Simulation summary

r2SCAN gives Li₄OsH₆ (lithium osmium hydride) [R-3c, rhombohedral] a Li RMS displacement per axis at 0 K of 0.098 Å, an Os RMS displacement per axis at 0 K of 0.033 Å and a H RMS displacement per axis at 0 K of 0.145 Å.

r2SCAN gives xenotime O₄PTb a Tb RMS displacement per axis at 0 K of 0.029 Å, a P RMS displacement per axis at 0 K of 0.037 Å and an O RMS displacement per axis at 0 K of 0.055 Å.

r2SCAN gives Al₅Er₃O₁₂ garnet an Er RMS displacement per axis at 0 K of 0.029 Å, an Al RMS displacement per axis at 0 K of 0.041 Å and an O RMS displacement per axis at 0 K of 0.050 Å.

r²SCAN+U predicts that Ni₂O₆SbSc [R3, rhombohedral] has a Ni RMS displacement per axis at 0 K of 0.038 Å, a Sc RMS displacement per axis at 0 K of 0.040 Å, a Sb RMS displacement per axis at 0 K of 0.028 Å and an O RMS displacement per axis at 0 K of 0.052 Å.

r2SCAN predicts that BeKO₄P [Pna2₁, orthorhombic] has a K RMS displacement per axis at 0 K of 0.063 Å, a Be RMS displacement per axis at 0 K of 0.059 Å, a P RMS displacement per axis at 0 K of 0.040 Å and an O RMS displacement per axis at 0 K of 0.060 Å.

r²SCAN+U predicts that F₆SiV [R-3, rhombohedral] has a V RMS displacement per axis at 0 K of 0.041 Å, a Si RMS displacement per axis at 0 K of 0.042 Å and a F RMS displacement per axis at 0 K of 0.060 Å.

r²SCAN+U+rVV10 predicts that As₂O₉V₃ [P4bm, tetragonal] has a V RMS displacement per axis at 0 K of 0.039 Å, an As RMS displacement per axis at 0 K of 0.038 Å and an O RMS displacement per axis at 0 K of 0.059 Å.

r2SCAN gives Cs₂I₆O₁₈Zr [R-3, rhombohedral] a Cs RMS displacement per axis at 0 K of 0.046 Å, a Zr RMS displacement per axis at 0 K of 0.037 Å, an I RMS displacement per axis at 0 K of 0.038 Å and an O RMS displacement per axis at 0 K of 0.070 Å.

r2SCAN predicts that C15 ZrFe2 [Fd-3m] has a Zr RMS displacement per axis at 0 K of 0.036 Å and a Fe RMS displacement per axis at 0 K of 0.039 Å.

r²SCAN+rVV10 predicts that Tl2TiCl6 [Fm-3m] has a Tl RMS displacement per axis at 0 K of 0.053 Å, a Ti RMS displacement per axis at 0 K of 0.050 Å and a Cl RMS displacement per axis at 0 K of 0.066 Å.

r2SCAN gives L10-ordered GaMn a Mn RMS displacement per axis at 0 K of 0.044 Å and a Ga RMS displacement per axis at 0 K of 0.041 Å.

r²SCAN+rVV10 predicts that Sr5P8 [C2/m] has a Sr RMS displacement per axis at 0 K of 0.045 Å and a P RMS displacement per axis at 0 K of 0.051 Å.

r2SCAN predicts that Zr₃Zn₃C (zirconium zinc carbide) [Fd-3m, cubic] has a Zr RMS displacement per axis at 0 K of 0.035 Å, a Zn RMS displacement per axis at 0 K of 0.043 Å and a C RMS displacement per axis at 0 K of 0.055 Å.

r²SCAN+rVV10 predicts that CsSSe₂Sn [P-1, triclinic] has a Cs RMS displacement per axis at 0 K of 0.052 Å, a Sn RMS displacement per axis at 0 K of 0.041 Å, a Se RMS displacement per axis at 0 K of 0.050 Å and a S RMS displacement per axis at 0 K of 0.060 Å.

r2SCAN predicts that VCoAs (vanadium cobalt arsenide) [Pnma, orthorhombic] has a V RMS displacement per axis at 0 K of 0.041 Å, a Co RMS displacement per axis at 0 K of 0.037 Å and an As RMS displacement per axis at 0 K of 0.034 Å.

r2SCAN predicts that Ba₄PtO₆ (barium platinum oxide) [R-3c, rhombohedral] has a Ba RMS displacement per axis at 0 K of 0.037 Å, a Pt RMS displacement per axis at 0 K of 0.027 Å and an O RMS displacement per axis at 0 K of 0.060 Å.

r²SCAN+rVV10 gives ferroelastic O₈P₂Pb₃ a Pb RMS displacement per axis at 0 K of 0.039 Å, a P RMS displacement per axis at 0 K of 0.043 Å and an O RMS displacement per axis at 0 K of 0.065 Å.

r2SCAN predicts that Sr₄Zn₆F₁₉ (strontium zinc fluoride) [I23, cubic] has a Sr RMS displacement per axis at 0 K of 0.043 Å, a Zn RMS displacement per axis at 0 K of 0.045 Å and a F RMS displacement per axis at 0 K of 0.066 Å.

r2SCAN predicts that KAgO [I4/mmm] has a K RMS displacement per axis at 0 K of 0.060 Å, an Ag RMS displacement per axis at 0 K of 0.045 Å and an O RMS displacement per axis at 0 K of 0.064 Å.

r2SCAN predicts that LaTmO₃ (lanthanum thulium oxide) [Pnma, orthorhombic] has a La RMS displacement per axis at 0 K of 0.034 Å, a Tm RMS displacement per axis at 0 K of 0.029 Å and an O RMS displacement per axis at 0 K of 0.061 Å.

r2SCAN gives Gd₄GeO₈ [Pnma, orthorhombic] a Gd RMS displacement per axis at 0 K of 0.031 Å, a Ge RMS displacement per axis at 0 K of 0.035 Å and an O RMS displacement per axis at 0 K of 0.057 Å.

r2SCAN gives melanothallite (Cl₂Cu₂O) a Cu RMS displacement per axis at 0 K of 0.046 Å, an O RMS displacement per axis at 0 K of 0.056 Å and a Cl RMS displacement per axis at 0 K of 0.061 Å.

r2SCAN gives Ba₃Mg₂Cu₂P₄ (barium magnesium copper phosphide) [P-3m1, trigonal] a Ba RMS displacement per axis at 0 K of 0.039 Å, a Mg RMS displacement per axis at 0 K of 0.056 Å, a Cu RMS displacement per axis at 0 K of 0.050 Å and a P RMS displacement per axis at 0 K of 0.052 Å.

r²SCAN+U predicts that monazite-type CrLaO₄ has a La RMS displacement per axis at 0 K of 0.035 Å, a Cr RMS displacement per axis at 0 K of 0.039 Å and an O RMS displacement per axis at 0 K of 0.063 Å.

r²SCAN+U predicts that NiWO₄ (nickel tungsten oxide) [P2/c, monoclinic] has a Ni RMS displacement per axis at 0 K of 0.039 Å, a W RMS displacement per axis at 0 K of 0.026 Å and an O RMS displacement per axis at 0 K of 0.052 Å.

r²SCAN+U+rVV10 predicts that MnPO₃F·2H₂O [P-1, triclinic] has a Mn RMS displacement per axis at 0 K of 0.047 Å, a H RMS displacement per axis at 0 K of 0.149 Å, a P RMS displacement per axis at 0 K of 0.045 Å, an O RMS displacement per axis at 0 K of 0.067 Å and a F RMS displacement per axis at 0 K of 0.069 Å.

r2SCAN gives HoHO [F-43m] a Ho RMS displacement per axis at 0 K of 0.029 Å, an O RMS displacement per axis at 0 K of 0.054 Å and a H RMS displacement per axis at 0 K of 0.124 Å.

r2SCAN gives ZnWN2 [P63mc] a Zn RMS displacement per axis at 0 K of 0.042 Å, a W RMS displacement per axis at 0 K of 0.023 Å and a N RMS displacement per axis at 0 K of 0.047 Å.

r2SCAN predicts that PdInF₆ (palladium indium fluoride) [P-1, triclinic] has a Pd RMS displacement per axis at 0 K of 0.035 Å, an In RMS displacement per axis at 0 K of 0.037 Å and a F RMS displacement per axis at 0 K of 0.066 Å.

r2SCAN gives hexagonal InO₃Tb [P6₃cm, hexagonal] a Tb RMS displacement per axis at 0 K of 0.030 Å, an In RMS displacement per axis at 0 K of 0.032 Å and an O RMS displacement per axis at 0 K of 0.054 Å.

r2SCAN gives BiInO3 [Pnma] a Bi RMS displacement per axis at 0 K of 0.032 Å, an In RMS displacement per axis at 0 K of 0.033 Å and an O RMS displacement per axis at 0 K of 0.061 Å.

r²SCAN+rVV10 gives SrCaAgBi intermetallic [F-43m, cubic] a Sr RMS displacement per axis at 0 K of 0.047 Å, a Ca RMS displacement per axis at 0 K of 0.059 Å, an Ag RMS displacement per axis at 0 K of 0.057 Å and a Bi RMS displacement per axis at 0 K of 0.038 Å.